First-principles data

1. cubic BN: DFT-HSE06 unit-cell volume (8 atoms) 46.51 Å³, volume per atom 5.814 Å³
2. orthorhombic Mg1 Ti1 (Pmmn): DFT-r2SCAN cell volume V 156.7 Å³, number of formula units Z 4
3. rhombohedral Al1 In1 P2 (R3m): DFT (LDA) cell volume (hexagonal axes) 537.0 Å³, number of atoms in the cell 24
4. NbCo3S4 (P-43m): DFT-r2SCAN (remark: not the ground state; doubtful: the cells may be in different spin or electronic states, so their differences needn't come from the stated change) volume of the unit cell 154.2 Å³, number of formula units Z 1
5. double perovskite La$_{2}$CuRhO$_{6}$: DFT-r2SCAN unit cell volume (20 atoms) 244.6 Å³
6. rhombohedral Ge1 Hf1 S2 (R$\bar{3}$m): HISS volume of the unit cell (hexagonal axes, Z = 3) 266.7 Å³
7. B2 NiMn: HISS unit-cell volume (2 atoms) 25.98 Å³
8. H8TiN2F6 (P-3m1): SevenNet-l3i5+D3(BJ) (machine-learned potential) unit cell volume 143.0 Å³, number of atoms in the cell 17
9. cubic Rh4 Si4 Sr3 (I$\bar{4}$3m): DFT-r2SCAN unit cell volume (22 atoms) 432.7 Å³
10. monoclinic Al3 In3 S2 Se4 (Cm): PBE+D3(BJ) unit cell volume 614.8 Å³, number of atoms in the cell 24
11. tetragonal O1 S2 Sc1 Y1 (P4/nmm): DFT-r2SCAN unit cell volume 187.7 Å³, number of formula units Z 2
12. cubic Ca1 O2 (Pa$\bar{3}$): r²SCAN+D3(BJ) conventional cell volume (12 atoms) 156.8 Å³
13. orthorhombic C1 Ge2 (Imm2): PET-MAD-S 1.6 (machine-learned potential) volume of the conventional unit cell 178.6 Å³, number of atoms in the cell 12, volume per atom 14.88 Å³
14. tetragonal Cu2 Sc3 Zn1 (P4/mmm): MACE-MPA-0 (machine-learned potential) unit cell volume 106.5 Å³, number of formula units Z 1
15. orthorhombic In1 P1 (Immm): PET-MAD-S 1.6 (machine-learned potential) cell volume 82.84 Å³, number of formula units Z 2
16. rhombohedral C2 Hf2 Ti1 (R$\bar{3}$m): PET-OMAD-S (machine-learned potential) cell volume V (hexagonal axes) 204.8 Å³, number of formula units Z 3
17. PdGa (P213): DFT-PBEsol unit cell volume (Z = 4) 116.2 Å³
18. tetragonal Ga1 Os4 (I4/m): DFT-r2SCAN volume of the unit cell (Z = 2) 140.8 Å³, volume per atom 14.08 Å³
19. rhombohedral Co1 Pd1 S3 (R3c): DFT-r2SCAN cell volume (hexagonal axes, 30 atoms) 474.9 Å³, volume per atom 15.83 Å³
20. tetragonal As1 B1 Si2 (P$\bar{4}$2c): DFT-r2SCAN cell volume (Z = 4) 260.2 Å³
21. SnCd5SeTe5 (Cm): DFT-r2SCAN cell volume 669.1 Å³, number of atoms in the cell 24
22. cubic As1 Fe1 Si1 (F$\bar{4}$3m): DFT (LDA) volume of the conventional unit cell 162.6 Å³, number of atoms in the cell 12
23. monoclinic Ag3 Cd2 In1 (P2/c): DFT-r2SCAN volume of the unit cell (Z = 2) 229.7 Å³, volume per atom 19.14 Å³
24. orthorhombic MgSiN$_{2}$: r²SCAN+rVV10 unit cell volume 168.5 Å³, number of atoms in the cell 16
25. Sr5FeTi4O15 (C2/m): r²SCAN+U unit cell volume (50 atoms) 594.5 Å³
26. orthorhombic Al1 In1 P1 Sb1 (Pmc2$_{1}$): DFT-PBEsol unit cell volume 214.4 Å³, number of atoms in the cell 8
27. HoSeBr (Pmmn): r²SCAN+D4 unit-cell volume 184.0 Å³, number of formula units Z 2
28. monoclinic Au2 In1 Se5 Y1 (P2$_{1}$/m): r²SCAN+rVV10 cell volume 492.3 Å³, number of formula units Z 2
29. cubic Ca1 Pb3 (Pm$\bar{3}$m): DFT-PBEsol cell volume (Z = 1) 115.2 Å³, volume per atom 28.81 Å³
30. cubic Al4 Ni1 Rh3 (Im$\bar{3}$m): PET-OMAD-S (machine-learned potential) conventional cell volume (Z = 2) 205.3 Å³, volume per atom 12.83 Å³
31. hexagonal Se1 Te1 W1 (P$\bar{6}$m2): PET-MAD-S 1.6+D3(BJ) (machine-learned potential) unit cell volume (6 atoms) 138.2 Å³
32. GeSn5N8 (Pm): DFT-PBE unit cell volume 227.3 Å³, number of formula units Z 1